First-principles data

1. Y<sub>2</sub>Te<sub>3</sub> (Fddd): r2SCAN + spin-orbit coupling valence spin splitting 0.00 meV, valence spin splitting coefficient α 0.00 eV Å, conduction spin splitting 0.00 meV, conduction spin splitting coefficient α 0.00 eV Å
2. BiInTeS2 (P21/m): r2SCAN + spin-orbit coupling valence spin splitting 0.00 meV, valence spin splitting coefficient α 0.00 eV Å, conduction spin splitting 0.00 meV, conduction spin splitting coefficient α 0.00 eV Å
3. BaHg2F6 (P-31m): r2SCAN + spin-orbit coupling valence spin splitting 0.00 meV, valence spin splitting coefficient α 0.00 eV Å, conduction spin splitting 0.00 meV, conduction spin splitting coefficient α 0.00 eV Å
4. Mg<sub>3</sub>Nb<sub>2</sub>O<sub>8</sub> (Cmce): r2SCAN + spin-orbit coupling valence spin splitting 0.00 meV, valence spin splitting coefficient α 0.00 eV Å, conduction spin splitting 0.00 meV, conduction spin splitting coefficient α 0.00 eV Å
5. La<sub>2</sub>BiAsO<sub>6</sub> (Cmc2<sub>1</sub>): r2SCAN + spin-orbit coupling valence spin splitting 9 meV, valence spin splitting coefficient α 0.08 eV Å, conduction spin splitting 0.00 meV, conduction spin splitting coefficient α 0.09 eV Å
6. C7H8BrNO2S (P21/c): r2SCAN + spin-orbit coupling valence spin splitting 0.00 meV, valence spin splitting coefficient α 0.00 eV Å, conduction spin splitting 0.00 meV, conduction spin splitting coefficient α 0.00 eV Å
7. IrBiSb (P21/c): r2SCAN + spin-orbit coupling valence spin splitting 0.00 meV, valence spin splitting coefficient α 0.00 eV Å, conduction spin splitting 0.00 meV, conduction spin splitting coefficient α 0.00 eV Å
8. BiHgInS<sub>4</sub> (Imma): r2SCAN + spin-orbit coupling valence spin splitting 0.00 meV, valence spin splitting coefficient α 0.00 eV Å, conduction spin splitting 0.00 meV, conduction spin splitting coefficient α 0.00 eV Å
9. Sr<sub>2</sub>LaNbO<sub>6</sub> (P2<sub>1</sub>/c): r2SCAN + spin-orbit coupling valence spin splitting 0.00 meV, valence spin splitting coefficient α 0.00 eV Å, conduction spin splitting 0.00 meV, conduction spin splitting coefficient α 0.00 eV Å
10. Cs<sub>2</sub>LiAl<sub>3</sub>F<sub>12</sub> (R-3m): r2SCAN + spin-orbit coupling valence spin splitting 0.00 meV, valence spin splitting coefficient α 0.00 eV Å, conduction spin splitting 0.00 meV, conduction spin splitting coefficient α 0.00 eV Å
11. TaIrSn (F-43m): r2SCAN + spin-orbit coupling valence spin splitting 77 meV, valence spin splitting coefficient α 0.40 eV Å, conduction spin splitting 0.00 meV
12. hexagonal LiBH4 (P63mc): r2SCAN + spin-orbit coupling valence spin splitting 0.00 meV, conduction spin splitting 0.00 meV
13. C<sub>4</sub>H<sub>6</sub>N<sub>4</sub>O<sub>2</sub> (Cmcm): r2SCAN + spin-orbit coupling valence spin splitting 0.00 meV, valence spin splitting coefficient α 0.00 eV Å, conduction spin splitting 0.00 meV, conduction spin splitting coefficient α 0.00 eV Å
14. CsSbCl<sub>4</sub>F<sub>2</sub> (P4<sub>2</sub>/m): r2SCAN + spin-orbit coupling valence spin splitting 0.00 meV, valence spin splitting coefficient α 0.00 eV Å, conduction spin splitting 0.00 meV, conduction spin splitting coefficient α 0.00 eV Å
15. Ca<sub>2</sub>(BO<sub>3</sub>)Cl (P2<sub>1</sub>/c): r2SCAN + spin-orbit coupling valence spin splitting 0.00 meV, valence spin splitting coefficient α 0.00 eV Å, conduction spin splitting 0.00 meV, conduction spin splitting coefficient α 0.00 eV Å
16. Hf<sub>3</sub>Ni<sub>4</sub>Bi<sub>2</sub>Sb<sub>2</sub> (I-42m): r2SCAN + spin-orbit coupling valence spin splitting 49 meV, valence spin splitting coefficient α 0.38 eV Å, conduction spin splitting 0.00 meV